Computed values

cubic Co₂GaRe in Fm3̄m; LDA (remark: another spin order may be lower); magnetic moment: 2.09 μB/formula unit
rhombohedral O₁₃Pa₂Sr₂Th₃ in R3̄m; r²SCAN; magnetic moment: 0.00 μB/formula unit
Cs3Au3Sb2 in R-3m; r²SCAN+rVV10; magnetic moment: 0.00 μB/formula unit
orthorhombic CF₂O₄S in Cmm2; r²SCAN+rVV10; magnetic moment: 0.00 μB/formula unit
orthorhombic Ge₂N₂O in Cmc2₁; r²SCAN; magnetic moment: 0.00 μB/formula unit
tetragonal CoEuRuSi₂ in I4̄m2; PBEsol+SOC (remark: another spin order may be lower); magnetic moment: 6.69 μB/formula unit
tetragonal Fe₄K₁₃O₁₇ in I4̄; r²SCAN+U; magnetic moment: 13.00 μB/formula unit
rhombohedral HfO₁₂Rb₂Te₃ in R3̄m; r²SCAN; magnetic moment: 0.00 μB/formula unit